Calculated properties

Ca<sub>5</sub>Ir (010) surface (Pnma, no. 62)
functional: r²SCAN
remark: on (010), next to Ca and Ir
barrier to splitting adsorbed N2 in r2SCAN: 1.27 eV
energy of N2's fragments side by side in r2SCAN: -2.24 eV

LuCoSi (101) surface (Pnma, no. 62)
functional: r²SCAN
remark: on (101), next to Co, Lu and Si
barrier to splitting adsorbed N2 in r2SCAN: 0.84 eV
transition-state energy for splitting N2 in r2SCAN: -0.73 eV
energy of N2's fragments side by side in r2SCAN: -1.71 eV